First-principles data

formula	space group	functional	remark	net moment [μB/formula unit]
orthorhombic TiGeO$_{4}$	Cmmm, orthorhombic	r2SCAN+rVV10	-	0.00
rhombohedral Cs-K-Au-Bi compound CsK$_{2}$Au$_{3}$Bi$_{2}$	R$\bar{3}$m, rhombohedral	r2SCAN+rVV10	-	0.00
Li3Si	P63/mmc	DFT (r2SCAN)	-	0.00
monoclinic Fe-Ir compound Fe$_{3}$Ir$_{8}$	C2/m, monoclinic	DFT (r2SCAN)	-	3.18
orthorhombic lanthanum tin telluride (La$_{2}$SnTe)	Cmcm, orthorhombic	DFT (r2SCAN)	-	0.00
triclinic Cs$_{6}$K$_{4}$Pd$_{3}$Pt$_{2}$C$_{10}$	P1, triclinic	DFT (r2SCAN)	-	0.00
sigma-phase Ta$_{2}$Ir	-	DFT (r2SCAN)	-	0.00
NaCaNi2Ti8N12	Pmma	DFT (r2SCAN)	the magnetic order is undecided	0.00